Q: What does r²SCAN give for Y2ZnGe [P21/m] (remark: metallic, and in good metals electrons carry most of the heat)?
A: The ratio of bulk to shear moduli (K/G) is 1.54, the speed of longitudinal sound waves is 4.97 km s⁻¹, the transverse sound velocity is 2.93 km s⁻¹, the average speed of sound is 3.25 km s⁻¹, the Debye temp. is 338 K and the glass limit of κ_lat is 0.74 W m⁻¹ K⁻¹.

Task: estimate the r2SCAN+rVV10 result for Ag2GeTe3 [Cmc21].
Answer: ratio of bulk to shear moduli (K/G) 3.41, speed of longitudinal sound waves 3.26 km s⁻¹, transverse sound velocity 1.50 km s⁻¹, average speed of sound 1.69 km s⁻¹, Debye temp. 160 K and glass limit of κ_lat 0.35 W m⁻¹ K⁻¹

Q: What does r²SCAN give for BaSr2RuO5 [Immm] (remark: metallic, and in good metals electrons carry most of the heat)?
A: The ratio of bulk to shear moduli (K/G) is 2.00, the speed of longitudinal sound waves is 5.73 km s⁻¹, the transverse sound velocity is 3.14 km s⁻¹, the average speed of sound is 3.50 km s⁻¹, the Debye temp. is 421 K and the glass limit of κ_lat is 1.1 W m⁻¹ K⁻¹.

Q: What does r2SCAN+rVV10 give for CaGe3Se4 [Pm]?
A: The ratio of bulk to shear moduli (K/G) is 1.83, the speed of longitudinal sound waves is 3.75 km s⁻¹, the transverse sound velocity is 2.11 km s⁻¹, the average speed of sound is 2.34 km s⁻¹, the Debye temp. is 241 K and the glass limit of κ_lat is 0.53 W m⁻¹ K⁻¹.

Q: What does r²SCAN give for HfRuAl5 [P4/mmm] (remark: metallic, and in good metals electrons carry most of the heat)?
A: The ratio of bulk to shear moduli (K/G) is 1.64, the speed of longitudinal sound waves is 6.20 km s⁻¹, the transverse sound velocity is 3.60 km s⁻¹, the average speed of sound is 3.99 km s⁻¹, the Debye temp. is 465 K and the glass limit of κ_lat is 1.1 W m⁻¹ K⁻¹.

Q: What does r²SCAN give for CuAuAl2O4 [P-6m2]?
A: The ratio of bulk to shear moduli (K/G) is 2.34, the speed of longitudinal sound waves is 6.36 km s⁻¹, the transverse sound velocity is 3.32 km s⁻¹, the average speed of sound is 3.71 km s⁻¹, the Debye temp. is 505 K and the glass limit of κ_lat is 1.5 W m⁻¹ K⁻¹.

Q: What does r2SCAN+U give for monoclinic BiCrO3?
A: The ratio of bulk to shear moduli (K/G) is 1.68, the speed of longitudinal sound waves is 5.40 km s⁻¹, the transverse sound velocity is 3.11 km s⁻¹, the average speed of sound is 3.45 km s⁻¹, the Debye temp. is 450 K and the glass limit of κ_lat is 1.2 W m⁻¹ K⁻¹.

Task: estimate the r2SCAN+rVV10 result for NaGdSe2 [R-3m].
Answer: ratio of bulk to shear moduli (K/G) 1.51, speed of longitudinal sound waves 3.84 km s⁻¹, transverse sound velocity 2.28 km s⁻¹, average speed of sound 2.52 km s⁻¹, Debye temp. 255 K and glass limit of κ_lat 0.54 W m⁻¹ K⁻¹